| Crystal | Space group | Theory | Result |
|---|---|---|---|
| Ti3P2S3 | P-62m | PET-OMAD-S (machine-learned potential) | unit cell volume 129.3 Å³; number of formula units Z 1; volume per atom 16.17 Å³ |
| Hg2SnGeP4 | I-4 | WC | unit cell volume (16 atoms) 379.8 Å³ |